Calculated properties

PbSO (P21212) / rev-vdW-DF2 (remark: doubtful: it includes the strain energy of another functional's geometry) / E_form: -0.65 eV/atom
triclinic Na3LiTeO5 (P-1) / r2SCAN / second-order elastic constant C24: 10.2 GPa / second-order elastic constant C25: 0.7 GPa / second-order elastic constant C26: 5.7 GPa / second-order elastic constant C34: -0.8 GPa / second-order elastic constant C35: -32.2 GPa / second-order elastic constant C36: 7.0 GPa
monoclinic SrPbZnO2ICl (Cm) / HSE06 / atomic volume: 24.0 Å^3/atom
GeCO2Cl (C2/m) / PBEsol / E_form: -1.06 eV/atom
olivine magnesium orthogermanate, electrons as charge carriers / r2SCAN with spin–orbit coupling / Seebeck coefficient α for a doping density of 1e+18/cm³ at 300 K: -375 μV/K / Seebeck coefficient α for a doping density of 1e+19/cm³ at 300 K: -188 μV/K / Seebeck coefficient α for a doping density of 1e+20/cm³ at 300 K: -56 μV/K
6H-perovskite Ba3SmIr2O9 / r2SCAN / density: 8.09 g/cm³
tondiite (Cu3Mg(OH)6Cl2) / r2SCAN / spacing between the uppermost valence band and the next one of like spin: 0.02 eV
rhombohedral CaBi2HfO6 (R3), electrons as charge carriers / HSE06 with spin–orbit coupling / maximum S²σ/τ at 300 K: 10 ×10¹⁰ W/(m K² s) / maximum S²σ/τ at 600 K: 20 ×10¹⁰ W/(m K² s) / maximum S²σ/τ at 900 K: 25 ×10¹⁰ W/(m K² s)
monoclinic TiSeF8 (P2_1/c) / r2SCAN+rVV10 / density: 3.57 g/cm³ / formation energy ΔE_cp relative to the most competing phases: -25 meV/atom / energy of cohesion: 4.24 eV/atom
ScZrTe (P4/nmm) / r2SCAN / shear modulus G: 26.9 GPa / elastic modulus: 73.3 GPa / transverse contraction ratio: 0.36 / density: 6.40 g/cm³ / bulk modulus: 90.5 GPa / universal elastic anisotropy index: 9.6
TiCuAl (P-6m2) / HSEsol / computed bandgap: 0.00 eV
orthorhombic Ca4Au3Zn (Pmm2) / r2SCAN / shear modulus G: 19.9 GPa / elastic modulus: 52.3 GPa / transverse contraction ratio: 0.32 / density: 6.67 g/cm³ / bulk modulus: 46.8 GPa / universal elastic anisotropy index: 0.45
orthorhombic NaLaGa4S8 (Fddd), zirconium replacing lanthanum (Zr_La), site 8a at 0.12 0.12 0.12 / r2SCAN with HSE06 band edges / free-to-bound emission linewidth at 300 K (hole capture in charge state 0): 0.32 eV
tetragonal CaCu2O4 (I4_1/a), lanthanum replacing calcium (La_Ca), in equilibrium with the phases into which the crystal would decompose / r2SCAN with HSE06 band edges (remark: further charges may be stable) / formation energy at the VBM for charge state +1: -1.85 eV
tetragonal WMo8 (I4/mmm) / r2SCAN / ρ × λ (worst axis): 7.22 ×10⁻¹⁶ Ω m²
tetragonal YbZn11 (I4_1/amd) / r2SCAN / bulk modulus B_0: 90 GPa